DFT results

* rhombohedral KPF6 (R-3, No. 148): HSE06 hybrid DFT theoretical band-gap energy 10.07 eV
* tetragonal silver magnesium tin telluride Ag2MgSnTe4 (I-4, No. 82): GW (G0W0@r²SCAN) theoretical band-gap energy 1.19 eV
* hexagonal calcium mercury arsenide CaHgAs (P63mc, No. 186), with the lattice vectors of CaAuAs: HSE06 hybrid DFT theoretical band-gap energy 0.00 eV
* LiSc2TaO6 (R3): HSE06 hybrid DFT theoretical band-gap energy 5.95 eV
* chalcopyrite AgTlSe2 (I-42d, No. 122): HISS theoretical band-gap energy 0.30 eV [observed: AgTlSe2 (phase not stated): band gap 0.72 eV]
* tetragonal BeCuAgSnTe4 (I-4, No. 82): HSE06 hybrid DFT theoretical band-gap energy 0.82 eV
* tetragonal barium scandium bismuth nitride Ba2ScBiN6 (P4/mmm, No. 123), 2:2 superlattice: HSE06 hybrid DFT theoretical band-gap energy 0.00 eV
* orthorhombic lanthanum rhodium iridium boride LaRhIr2B2 (Cmmm, No. 65): r2SCAN meta-GGA theoretical band-gap energy 0.00 eV
* cubic calcium yttrium oxide CaY2O4 (Fd-3m, No. 227): HSE06 hybrid DFT theoretical band-gap energy 5.80 eV
* Cs2Ag2ZnHgSe4 (C222): HSE06 hybrid DFT theoretical band-gap energy 1.21 eV
* InGa3NP2As (Pmm2), +3% biaxial strain in the (001) plane, other dimensions held: evGW0@r²SCAN theoretical band-gap energy 0.53 eV
* BaNiSe2 (P4/nmm): HSE06 hybrid DFT theoretical band-gap energy 0.36 eV
* K3Ra2AmO6 (C2/m): r2SCAN meta-GGA theoretical band-gap energy 1.23 eV
* triclinic SrAgP3O9 (P-1, No. 2): HSE06 hybrid DFT theoretical band-gap energy 5.07 eV
* MnAu2 (I4/mmm), on the lattice of TiAu2: HISS theoretical band-gap energy 0.00 eV
* monoclinic europium lutetium gold telluride EuLuAuTe3 (P21/m, No. 11): HSE06 hybrid DFT theoretical band-gap energy 0.41 eV